Calculated properties

## Ba4Mg (space group I4/mmm)
r²SCAN+rVV10 results
magnetic moment: 0.00 μ_B/atom

## Ba2AuScO4 (space group P4/mmm), temp. 300 K
DFT (r2SCAN) results
cutoff frequency for 50% of the phonon heat transport in 100 nm grains: 100 cm-1
cutoff frequency for 90% of the phonon heat transport in 100 nm grains: 356 cm-1

## TaRhIrCu (space group F-43m)
DFT (r2SCAN) results
DOS at EF with SOC: 0.17 per eV per atom
cohesion energy calculated with SO coupling: 6.25 eV atom⁻¹

## Na2ZnGe2S6 (space group Cc)
DFT (r2SCAN) results
remark: signs depend on the cell's orientation
electro-optic tensor element r23: -0.40 pm/V
electro-optic tensor element r33: 0.31 pm/V
electro-optic tensor element r42: 0.27 pm/V
electro-optic tensor element r31: -0.06 pm/V

## ZnSi2C2 (space group R-3m), (0001) surface plane
DFT (r2SCAN) results
specific surface energy: 1.23 J m⁻²

## C7H6N2O8 (space group C2)
r²SCAN+rVV10 results
ΔE_hull: 425 meV/atom
cohesive energy (E_coh): 4.84 eV atom⁻¹
ρ: 1.88 g/cc

## Cs(NH3)NH2 (space group Pnma)
DFT (r2SCAN) results
low-frequency dielectric constant: 7.1

## KLaMo2O8 (space group P-3m1)
DFT (r2SCAN) results
conduction-band effective mass: 2.20 m₀

## NaSr4B3N6 (space group Im-3m), temp. 300 K
DFT (r2SCAN) results
force from third-order IFCs as % of that from second-order IFCs at classical thermal displacements: 17
percentage contribution of four-phonon processes to the scattering of heat-carrying phonons: 12
percentage of lattice thermal conductivity from wave-like tunnelling: 8

## K2Pb3(CO3)3F2 (space group P6_3/mmc)
r²SCAN+rVV10 results
mean vibrational wavenumber of the K sublattice: 130 cm-1
mean vibrational wavenumber of the Pb sublattice: 78 cm-1
mean vibrational wavenumber of the C sublattice: 986 cm-1
mean vibrational wavenumber of the O sublattice: 467 cm-1
mean vibrational wavenumber of the F sublattice: 180 cm-1

## Ba2PtH6 (space group Cmce)
hybrid DFT (HSE06) results
theoretical E_gap: 2.69 eV

## Gd2Cu2O2SeS (space group P4mm)
DFT (r2SCAN) results
band gap pressure coefficient: 51.4 meV/GPa
theoretical bandgap volume deformation potential αV: -4.67 eV
theoretical logarithmic volume derivative of the minimum direct bandgap: -4.67 eV
log-log slope of magnetic moment versus volume: 0.01
bulk modulus B: 90.9 GPa

## BaNd2MnS5 (space group I4/mcm), temp. 300 K
DFT (r2SCAN) results
phonon frequency at which cumulative κ_lat reaches 50% of the total: 40 cm-1
phonon frequency at which cumulative κ_lat reaches 90% of the total: 141 cm-1

## scandium antimonide (space group P6_3/mmc)
r²SCAN+rVV10 results
Sc–Sb nearest-neighbor distance: 2.95 Å

## ScF3 (space group R-3c)
DFT (PBEsol) results
theoretical E_gap: 6.23 eV

## SrCu3Zr4O12 (space group Im-3)
DFT (r2SCAN) results
Pugh's ductility index (B/G): 2.10
longitudinal wave velocity: 7.50 km/s
vt: 4.04 km/s
mean acoustic wave velocity: 4.51 km/s
Debye temperature θD: 589 K
lower limit of lattice thermal conductivity: 1.7 W m-1 K-1

## K2CuAs (space group Cmcm), temp. 300 K
r²SCAN+rVV10 results
median mean free path of heat carriers: 12 nm
median group velocity of heat-carrying phonons: 2.1 km/s
τ_median of heat-conducting phonons: 5.1 ps

## CrSn3(PO4)6 (space group R3)
r²SCAN shifted to the HSE06 gap results
long-wavelength limit of the optical refractive index n∞: 2.11
electronic part of the relative permittivity (εel): 4.46
optical constant n at 589 nm: 2.80
optical anisotropy Δn in the long-wavelength limit: 0.056
double refraction for 589 nm light: 0.646
direct absorption edge (α = 1 μm⁻¹): 1.66 eV

## iron aluminate (space group I4_1/amd)
hybrid DFT (HSE06) results
theoretical direct gap Eg^dir: 3.72 eV

## L10 MnIr (space group P4/mmm), temp. 300 K
DFT (r2SCAN) results
median mean free path of heat carriers: 49 nm
median group velocity of heat-carrying phonons: 2.4 km/s
τ_median of heat-conducting phonons: 18 ps

## Ba7Se5S (space group Cmcm)
hybrid DFT (HSE06) results
theoretical E_gap: 0.00 eV

## Ca4Ta2O9 (space group P2_1/c), Li at the Ca position, 4e (0.38, 0.02, 0.07)
r²SCAN with HSE06 band edges results
remark: further charges may be stable
emission linewidth at room temperature for electron capture by the 0 charge state: 0.77 eV

## Sn4GeTe4Se (space group R3m)
HSE06+D3 results
ΔEf: -0.28 eV atom⁻¹

## In2SeS (space group R3m)
r²SCAN+rVV10 results
ΔE_hull: 105 meV/atom
cohesive energy (E_coh): 3.34 eV atom⁻¹
ρ: 5.70 g/cc